First-principles data

D022 TiAl3 in I4/mmm; HISS; density of states within about 0.4 eV of the Fermi energy 0.337 states/eV per atom
In3AlSb4 in P-1; vdW-DF3-opt2; density of states within about 0.4 eV of the Fermi energy 0.578 states/eV per atom
Pd12Au3Bi intermetallic in P4/mmm, no. 123, neutral gold vacancy (site 2 of 2), 32-atom host supercell; r2SCAN+SOC; density of states within about 0.4 eV of the Fermi energy 1.051 states/eV per atom
Ca6AgAuAl4 intermetallic in I4/mmm, no. 139; r2SCAN; density of states within about 0.4 eV of the Fermi energy 0.509 states/eV per atom